DFT results

| compound | symmetry | case | functional | calculated band gap [eV] |
|---|---|---|---|---|
| Cu2ZnO4 | I41/a | +2.4% biaxial strain in the (001) plane | DFT-PBEsol | 0.44 |